First-principles data

Crystal & Symmetry & Theory & Remark & Result \\
\hline
Au4 Pd3 & I4/mmm, #139 & EAM (force field) & - & conventional cell volume 224.1 Å³; number of formula units Z 2 \\
ordered SrZnSi$_{0.5}$Ge$_{0.5}$ & P-6m2, #187 & PET-OMat-S (machine-learned potential) & - & conventional cell volume 148.5 Å³; number of atoms in the cell 6 \\
In3 V4 & P6/mmm, #191 & DFT (r2SCAN) & not the ground state; doubtful & conventional cell volume (7 atoms) 121.6 Å³ \\
Zr6IrPd & I4/mmm & rVV10 & - & conventional cell volume (16 atoms) 336.2 Å³ \\
TiMo2TaS8 & Pmm2 & GFN1-xTB (tight binding) & doubtful: it relaxed to a cell whose proportions differ from the given one's by over 8% & conventional cell volume (Z = 1) 206.0 Å³ \\
In1 Ru2 Ta1 & P4/mmm, #123 & DFT (r2SCAN) & - & conventional cell volume (4 atoms) 64.36 Å³ \\
Br3 Ca3 P1 & Pm-3m, #221 & DFT (LDA) & - & conventional cell volume 185.4 Å³; number of formula units Z 1; volume per atom 26.49 Å³ \\
S2 Se2 Sn5 Te1 & R3m, #160 & PET-MAD-S 1.6 (machine-learned potential) & - & conventional cell volume (hexagonal axes) 835.2 Å³; number of formula units Z 3 \\
Mo5 Ta3 & R32, #155 & DFT (r2SCAN) & - & conventional cell volume (hexagonal axes) 402.7 Å³; number of atoms in the cell 24 \\
scandium trichloride & R-3, #148 & DFT-PBE & - & conventional cell volume (hexagonal axes) 743.5 Å³; number of atoms in the cell 24 \\
ordered Mg$_{0.5}$Zn$_{0.5}$Bi$_2$Se$_4$ & R3m, #160 & hybrid DFT (HSE06) & - & conventional cell volume (hexagonal axes) 1229 Å³; number of atoms in the cell 42 \\
Ag7 Ca3 Zn2 & R-3m, #166 & MACE-MPA-0 (machine-learned potential) & - & conventional cell volume (hexagonal axes, Z = 3) 778.7 Å³; volume per atom 21.63 Å³ \\
Co1 Rh5 Zr2 & P4/mmm, #123 & DFT (r2SCAN) & - & conventional cell volume 119.7 Å³; number of formula units Z 1 \\
SbPSe4 & C2/m & r2SCAN+rVV10 & - & conventional cell volume 668.2 Å³; number of atoms in the cell 24; volume per atom 27.84 Å³ \\
Ta2NbMo3 & R-3m & DFT (LDA) & - & conventional cell volume (hexagonal axes, 18 atoms) 302.5 Å³; volume per atom 16.80 Å³ \\
RbKZnO2 & I4mm & DFT (r2SCAN) & - & conventional cell volume (10 atoms) 216.0 Å³; volume per atom 21.60 Å³ \\